non-crystalline La₃₆.₂Hf₃.₁O₆₀.₆ / r²SCAN+rVV10 (remark: a learned potential made the glass; this method failed its lab check; its conductivities tend to be low) / Allen-Feldman thermal conductivity at 300 K 0.737 W/(m K) / thermal diffusivity at 300 K 0.349 mm²/s
Ca₃Al₂O₆ (C3A) (P2₁) / r2SCAN / density 2.99 g/cm³ / energy above competing phases 83 meV/atom / cohesive energy 5.98 eV/atom [experiment: Ca3Al2O6 (β, Pa-3): density = 3.04 g/cm³]
Si, Mn migration by the interstitial mechanism, diamond-cubic, charge +1, unpaired electrons: 4 / CCSD(T) embedded in RPA+ / migration barrier (in all three dimensions) 0.73 eV
ordered GaP₀.₄As₀.₂Sb₀.₄ (I4̄m2), (001) in-plane biaxial strain of -3% / r2SCAN / strain normal to the (001) plane 2.553 %